Calculated properties

HSE12 predicts that Pb2SSe (P-4m2) has a cell volume of 303.8 Å³, a number of formula units Z of 2 and a volume per atom of 37.98 Å³.

MACE-MPA-0 (a learned potential that was trained on PBE), at its own relaxed structure and not DFT's predicts that rhombohedral TiF3 (R-3c) (remark: in space group Pm-3m) has a volume of the conventional unit cell (hexagonal axes, Z = 6) of 372.5 Å³.

DFT-r2SCAN predicts that calcium-ferrite-type CaGa2O4 (Pnma) has a volume of the unit cell (Z = 4) of 287.3 Å³.

DFT-PBEsol predicts that Zr2Si (dizirconium silicide) (I4/mcm) has a unit-cell volume (Z = 4) of 226.0 Å³.

r2SCAN+D3(BJ) predicts that BaLaNO (Cm) has a unit cell volume (8 atoms) of 157.8 Å³.

r2SCAN+rVV10 gives Na2TeO4 (sodium tellurate(VI)) (Pbcn) a unit cell volume of 355.9 Å³ and a number of atoms in the cell of 28.

DFT (LDA) predicts that InGaNAs (R3m) has a unit cell volume (hexagonal axes) of 222.0 Å³ and a number of formula units Z of 3.

DFT-r2SCAN gives Ti3NiIr2Zn2Al (Amm2) a unit cell volume of 260.3 Å³ and a number of formula units Z of 2.

DFT-PBEsol predicts that TaPd6Sb (P4/mmm) has a cell volume of 123.5 Å³ and a number of formula units Z of 1.

r2SCANh gives Sr2TiO4 (distrontium titanate) (Pnma) a unit cell volume of 481.9 Å³ and a number of atoms in the cell of 28.

DFT-PBEsol gives tetragonal rutile tin(IV) oxide a volume of the unit cell of 73.06 Å³ and a number of formula units Z of 2.

r2SCAN+rVV10 predicts that LiAt (lithium astatide) (Fm-3m) has a volume of the conventional unit cell of 234.7 Å³ and a number of formula units Z of 4.

PET-OMAD-S (machine-learned potential) gives NaAgCl2 (P4/mmm) a conventional cell volume of 83.35 Å³ and a number of formula units Z of 1.

DFT-r2SCAN predicts that YMn2Si2 (Fmmm) has a unit cell volume (20 atoms) of 316.2 Å³ and a volume per atom of 15.81 Å³.

DFT-r2SCAN gives fergusonite lutetium orthoniobate (C2/c) a cell volume V (24 atoms) of 284.6 Å³ and a volume per atom of 11.86 Å³.

DFT-PBEsol gives Ti2Cr6CN3 (C2) a unit cell volume of 242.9 Å³ and a number of formula units Z of 2.

r2SCAN+rVV10 gives Li2Sr3Ge3 (Cmcm) a conventional cell volume of 801.3 Å³ and a number of atoms in the cell of 32.

DFT-PBE gives Mg5ZnO6 (C2/m) a volume of the conventional unit cell of 233.1 Å³ and a number of formula units Z of 2.

SevenNet-0 (machine-learned potential) predicts that Sr2Ti2Sb2OF2 (I4/mmm) has a cell volume of 360.0 Å³, a number of formula units Z of 2 and a volume per atom of 20.00 Å³.

r2SCAN+rVV10 gives RaTe2 (I4/mcm) a unit-cell volume of 495.6 Å³ and a number of formula units Z of 4.

DFT-r2SCAN predicts that Li5ScCl8 (Cmmm) has a volume of the conventional unit cell of 551.9 Å³, a number of formula units Z of 2 and a volume per atom of 19.71 Å³.

DFT-r2SCAN gives Mo6SnPb (Pm-3) a unit-cell volume of 134.9 Å³ and a number of atoms in the cell of 8.

DFT-r2SCAN gives BaPr2NiO5 (Immm) a unit cell volume of 271.4 Å³, a number of atoms in the cell of 18 and a volume per atom of 15.08 Å³.

HISS gives BaSrUNiO6 (F-43m) a unit cell volume of 556.5 Å³, a number of atoms in the cell of 40 and a volume per atom of 13.91 Å³.

PET-MAD-S 1.6 (machine-learned potential) gives Mg4La4Zn3CdIn4 (P-43m) a cell volume of 392.0 Å³, a number of atoms in the cell of 16 and a volume per atom of 24.50 Å³.

DFT-PBEsol predicts that LiAuSn (P6_3/mmc) has a unit cell volume of 113.5 Å³ and a number of atoms in the cell of 6.

DFT-r2SCAN predicts that Cs3Tl(SeO4)2 (P-3m1) has a volume of the unit cell of 299.0 Å³, a number of atoms in the cell of 14 and a volume per atom of 21.36 Å³.

DFT-r2SCAN gives L21 TiCu2Al a unit cell volume of 214.2 Å³ and a number of atoms in the cell of 16.

r2SCAN+U predicts that K3Ni2O4 (Cmcm) has a unit cell volume of 574.2 Å³ and a number of atoms in the cell of 36.

r2SCAN+rVV10 gives PbYMn2Te8 (P4mm) a unit cell volume (Z = 1) of 378.6 Å³.

DFT-r2SCAN gives BaPdTe2O6 (C2/c) a conventional cell volume of 737.3 Å³ and a number of atoms in the cell of 40.

vdW-DF2 predicts that PdSe (P42/mmc) has a unit-cell volume (4 atoms) of 100.9 Å³.